| compound | space group | theory | result |
|---|---|---|---|
| trigonal C2 Mg1 Tl2 | P$\bar{3}$m1, No. 164 | revPBE | unit cell volume 89.94 Å³; number of atoms in the cell 5 |
| cubic Ag1 In1 Pd1 Ti1 | F$\bar{4}$3m, No. 216 | r²SCAN | conventional cell volume 273.3 Å³; number of formula units Z 4 |
| AlRhPdZn | F-43m | WC | unit cell volume (Z = 4) 216.8 Å³ |
| orthorhombic rubidium calcium chloride | Pnma, No. 62 | r²SCAN | conventional cell volume 602.0 Å³; number of formula units Z 4 |